Formula	Symmetry	Theory	Result
CsOsF6	No. 166	mBEEF	unit-cell volume (hexagonal axes) 450.3 Å³; number of formula units Z 3
VPd6Au	No. 123	r2SCAN	unit-cell volume (8 atoms) 119.8 Å³; volume per atom 14.98 Å³